Computed values

tetragonal MnInWO6 (P42nm, No. 102) by r2SCAN+U (remark: has imaginary modes) => softest phonon mode frequency (negative if unstable) -225 1/cm, ω_max 846 1/cm